C15 CaNi2 (Fd-3m) was studied in r2SCAN (remark: the magnetic order is undecided), where its largest atomic moment equals 0.25 μB, its magnetisation equals 0.10 T, its size of the spin polarisation at Fermi level equals 15 % and its lead of parallel spins over the best other order equals 3 meV per magnetic atom. Within r2SCAN with HSE06 band edges, a hydrogen interstitial defect (Hᵢ) in triclinic BaP₈ (P1̄) (in the growth environment that most promotes this defect) is found to have a formation energy with Fermi level at valence band top (charge +1) of 0.45 eV and a formation energy with Fermi level at valence band top (charge -1) of 2.45 eV. wurtzite MgSe was studied in r2SCAN+rVV10, where its mean linear thermal expansion at 300 K equals 5.3 ppm/K, its mean linear thermal expansion from 300 to 1000 K equals 6.1 ppm/K, its fully quasi harmonic thermal expansion at 300 K equals 5.5 ppm/K, its mean Gruneisen parameter at 300 K equals 0.55, its thermal pressure at 300 K equals 0.80 MPa/K and its zero point swelling equals 0.49 % of volume. rhombohedral CrPoO₂ (R3̄m) was studied in HSE06, where its sizes of the largest moments within atomic spheres (Cr) equals 2.59 μB. Hf2PdSi2 (Immm) (at 1.5 GPa) was studied in PET-OMat-S (machine-learned potential), where its lowest optical phonon at the zone centre (negative if imaginary) equals 92.32 cm⁻¹. monoclinic FePd₂Pt₂ (Cm) was studied in MACE-MPA-0 (machine-learned potential), where its bulk modulus equals 202 GPa. orthorhombic TlSr₄Fe₂O₉ (Fmm2) was studied in r2SCAN+U, where its sizes of spin moments (with spin-orbit coupling, Fe) equals 3.63 μB. Within PBEsol, tetragonal LaIrSiN (P4/nmm) is found to have a volume of 16.3 Å³ per atom. amorphous aluminum boron titanium oxide (Al₀.₄₇B₀.₂₉Ti₀.₂₄O₁.₆₂) was studied in r2SCAN+rVV10 (remark: a learned potential made the glass), where its density equals 3.022 g/cm³, its Young's modulus equals 113.843 GPa, its mean coordination of the cations equals 4.412, its mean bond length equals 1.759 Å and its formation energy equals -3.018 eV/atom. Within r2SCAN+rVV10, an YSi(111)/Nb₃B₄(001) stack is found to have a work of separation of 3.18 J/m², a shortest distance across of 2.45 Å and a contact potential of -0.381 eV. LaAg2Zn (Fm-3m) was studied in r2SCAN, where its wavelength (dip in reflectance) equals 440 nm and its reflectance (dip in reflectance) equals 35 %. Within HSE06, orthorhombic Ti₂Cr (Cmcm) (2 GPa) is found to have a lowest optical phonon at the zone centre (negative if imaginary) of 103.1 cm⁻¹. orthorhombic Co₈Ge₂B₃ (Pmmn) was studied in r2SCAN, where its states at the Fermi level equals 0.44 per eV per atom. tetragonal Al₄NSb₃ (I4̄2m) (under uniaxial strain of +1.5% in the [110] direction) was studied in MACE-MPA-0 (machine-learned potential), where its volume equals 23.5 Å³ per atom. Within r2SCAN+rVV10 with HSE06 band edges, R-3m Bi2Se3(0001) on Fm-3m Li3Sb(111) is found to have a valence offset (film less substrate) of -1.39 eV. Within r2SCANh, monoclinic AgZn₂₃O₂₄ (C2/m) (remark: the magnetic order is undecided) is found to have a largest atomic moment of 0.45 μB and a magnetisation of 0.02 T.